Simulation summary

CaMg2Sb2 (space group C2/m, #12) / revTPSS / cell volume: 284.3 Å³ / number of formula units Z: 2
Sr2InO3H (space group I4mm, #107) / MACE-MPA-0 (machine-learned potential) / unit-cell volume (Z = 2): 226.7 Å³
metacinnabar (HgS) / r2SCAN / cell volume: 208.4 Å³ / number of formula units Z: 4
SnZnO2 (space group Pm, #6) / rev-vdW-DF2 / volume of the conventional unit cell: 75.05 Å³ / number of formula units Z: 1
fluorite-type LaH2 / r2SCAN / unit-cell volume: 181.9 Å³ / number of atoms in the cell: 12
HfZrV2Si2 (space group I4mm) / r2SCAN / volume of the unit cell (12 atoms): 193.1 Å³
Au3Cu2Ge (space group P4/mmm, #123) / r2SCAN / volume of the unit cell: 94.32 Å³ / number of formula units Z: 1
La9As5O5 (space group P4/n, #85) / r²SCAN+rVV10 / unit cell volume (Z = 2): 931.0 Å³
Ag2ZnIn2S5 (space group Cm, #8) / r2SCAN / volume of the unit cell: 470.2 Å³ / number of atoms in the cell: 20
CrTiAs2 (space group P-3m1, #164) / r²SCAN+rVV10 / unit cell volume (Z = 1): 67.62 Å³ / volume per atom: 16.90 Å³
Li2Si2O5 (space group Ccc2, #37) / r2SCAN / unit cell volume (36 atoms): 405.7 Å³
Co2P2O7 (space group P2_1/c, #14) / PBEsol / unit cell volume (22 atoms): 233.2 Å³
NiAs-type RhBi (space group P6_3/mmc, #194) / PBE / unit-cell volume (4 atoms): 86.44 Å³
PdInAl (space group F-43m, #216) / PBE / volume of the unit cell: 241.1 Å³ / number of formula units Z: 4
Zr2V3Cr (space group R-3m, #166) / r2SCAN / volume of the unit cell (hexagonal axes): 289.7 Å³ / number of formula units Z: 3
YAl2AsSe6 (space group Pm, #6) / r²SCAN+rVV10 / unit-cell volume: 263.2 Å³ / number of atoms in the cell: 10
rhombohedral BiAlO3 / LDA / cell volume V (hexagonal axes): 324.5 Å³ / number of atoms in the cell: 30 / volume per atom: 10.82 Å³
Tl2LiAlH6 (space group Fm-3m, #225) / r2SCAN / volume of the unit cell: 488.7 Å³ / number of formula units Z: 4 / volume per atom: 12.22 Å³
BaCaIr2N2 (space group P-4m2, #115) / LDA / unit cell volume: 105.7 Å³ / number of atoms in the cell: 6
La2Ni4ZnGe3 (space group P-4m2, #115) / r2SCAN / unit cell volume (10 atoms): 170.3 Å³
TaB2 (space group P6_3/mmc, #194) / r²SCAN-L / unit cell volume: 117.4 Å³ / number of atoms in the cell: 12
BaSr3Cd4In4 (space group Pm, #6) / HSE06 / unit-cell volume: 366.9 Å³ / number of atoms in the cell: 12
Sr2Hf2Pb2Bi (space group Cc) / PET-OMAD-S (machine-learned potential) / conventional cell volume (Z = 4): 816.8 Å³
Gd3Ni3AlGa2 (space group Amm2) / PBEsol / conventional cell volume: 315.6 Å³ / number of atoms in the cell: 18
gray antimony (Sb) / PBE / cell volume V (hexagonal axes): 194.6 Å³ / number of atoms in the cell: 6
SiSe2 (space group I-42d) / r²SCAN+rVV10 / volume of the conventional unit cell: 306.8 Å³ / number of atoms in the cell: 12
Hf4In2CN (space group P-3m1, #164) / r2SCAN / cell volume V: 137.2 Å³ / number of atoms in the cell: 8
TaAsTe (space group Immm, #71) / PET-OMAD-S (machine-learned potential) / unit cell volume (12 atoms): 246.5 Å³
Zr2AuIn (space group I4/mmm, #139) / PBEsol / cell volume (8 atoms): 159.5 Å³
Ga3NSb2 (space group I-4m2, #119) / PBEsol / volume of the conventional unit cell (Z = 2): 260.7 Å³
Ti5Ta (space group Amm2, #38) / PBEsol / volume of the conventional unit cell (12 atoms): 202.7 Å³
Pt2Be (space group I4/mmm, #139) / r2SCAN / volume of the unit cell: 76.02 Å³ / number of atoms in the cell: 6